Calculated properties

Mg4PdGa [I422] / r²SCAN / interband ε2 at 3 eV: 7.4 / interband ε2 at 5 eV: 2.8
LiTlNbCl6 [P-31c] / r2SCAN+rVV10 shifted to the HSE06 gap / real part of the refractive index at 589 nm with the electric field perpendicular to c: 1.82 / refractive index nc at 589 nm: 1.97
MgCm2IrO6 [P2_1/c] / r²SCAN / atomic volume: 12.0 Å³ per atom
CaCO3-IIIb [P-1], holes / r2SCAN + spin-orbit coupling / Seebeck coefficient (1e+18 cm⁻³ doping, 600 K): 760 μV K⁻¹ / Seebeck coefficient (1e+19 cm⁻³ doping, 600 K): 562 μV K⁻¹ / Seebeck coefficient (1e+20 cm⁻³ doping, 600 K): 364 μV K⁻¹ / Seebeck coefficient (1e+21 cm⁻³ doping, 600 K): 168 μV K⁻¹
InTiO3 [P-1] / r2SCAN+U / atomic volume: 11.8 Å³ per atom
Zr2PdSi2 [Immm] / PBEsol / lowest optical phonon frequency at Γ (imaginary shown as negative): 138.2 cm^-1 / λep: 0.296 / electron mean free path at room temperature: 6.615 nm
ordered NbS0.5Se0.5Te [P3m1], ordering with P3m1 symmetry, 10% of pairs unlike / rVV10 / heat of formation: -0.66 eV/atom
ScIrCoGa [F-43m] / r²SCAN / room-temperature resistivity: 9.7 μΩ cm
yttrium monoaluminate [R-3c] / HSE06 / calculated E_gap: 6.82 eV
C15H9Br3N2O2 [P1] / r2SCAN+rVV10 / average electron effective mass: 25.00 m0
bismuth vanadium tetraoxide [Pbcn], n-type carriers / r2SCAN + spin-orbit coupling / Seebeck coefficient (1e+18 cm⁻³ doping, 600 K): -800 μV K⁻¹ / Seebeck coefficient (1e+19 cm⁻³ doping, 600 K): -602 μV K⁻¹ / Seebeck coefficient (1e+20 cm⁻³ doping, 600 K): -403 μV K⁻¹ / Seebeck coefficient (1e+21 cm⁻³ doping, 600 K): -204 μV K⁻¹
Zr2BS [R-3m] / r²SCAN / bulk modulus B0: 144 GPa